{"formula": "triclinic BaMo(BO3)2", "sg": "P-1, triclinic", "xc": "r2SCAN+U", "effective hole mass along a direction 9 degrees from the crystallographic b axis [m_e]": 2.8, "mh* (9° from a*) [m_e]": 7.8, "hole mass 2° off the c-axis [m_e]": 36}
{"formula": "monoclinic Ag2CmO4", "sg": "C2/c, monoclinic", "xc": "DFT-r2SCAN", "hole effective mass at 21° from the c* axis [m_e]": 1.4, "hole effective mass along [10−1] [m_e]": 9.2, "m*h,b [m_e]": 44}
{"formula": "monoclinic bismuth iron oxide (BiFeO3)", "sg": "Pm, monoclinic", "xc": "r2SCAN+U", "effective hole mass parallel to a [m_e]": 0.80, "m*h,b [m_e]": 1.3, "effective mass of holes along c* [m_e]": 5.8}
{"formula": "triclinic C16H22N2O5", "sg": "P1, triclinic", "xc": "r2SCAN+rVV10", "effective hole mass along a direction 16 degrees from the crystallographic b axis [m_e]": 4.6, "hole effective mass at 18° from the a axis [m_e]": 10}
{"formula": "orthorhombic copper(II) metasilicate (CuSiO3)", "sg": "Pmma, orthorhombic", "xc": "r2SCAN+rVV10", "effective hole mass parallel to a [m_e]": 3.2}
{"formula": "monoclinic strontium bismuth chromium oxide Sr2BiCrO6", "sg": "C2/m, monoclinic", "xc": "r2SCAN+U", "m*h,b [m_e]": 2.2, "mh* at 26° from [101] [m_e]": 2.2, "mh* at 8° from [10−1] [m_e]": 3.5}
{"formula": "monoclinic calcium lanthanum rhodium oxide CaLa2RhO6", "sg": "P21/c, monoclinic", "xc": "DFT-r2SCAN", "m*h,b [m_e]": 1.7, "mh* at 23° from [101] [m_e]": 2.2, "mh* at 12° from [10−1] [m_e]": 6.1}
{"formula": "monoclinic Tl2VI4Br2", "sg": "C2/m, monoclinic", "xc": "r2SCAN+U+rVV10", "m*h,b [m_e]": 0.74, "hole mass 2° off the c-axis [m_e]": 1.8, "mh* (2° from a*) [m_e]": 1.9}